Computed values

Calculations on La6 N5 S1 (space group C2/m) with r2SCAN yield a unscreened plasma energy of free electrons of 2.97 eV, a least unscreened plasma energy over polarisations of 2.88 eV, a lowest plasmon of 1.14 eV, a width of clear window above plasmon of 0.56 eV, a sunlight absorbed by an opaque piece of 71 % and a daylight through a 10 nm film of 67 %.
Calculations on SrAgGa2 (space group Cmcm) with r2SCAN yield a resistivity times mean free path along worst axis of 22.0 ×10⁻¹⁶ Ω m².
Calculations on Au1 Cs2 I1 (space group R-3m) with vdW-DF2 yield a volume of 56.6 Å³ per atom.
With r2SCAN, we obtain for ordered Sc0.2Ga0.4Al0.4N (space group R3m) a lowest optical phonon at the zone centre (negative if imaginary) of 65.35 cm⁻¹.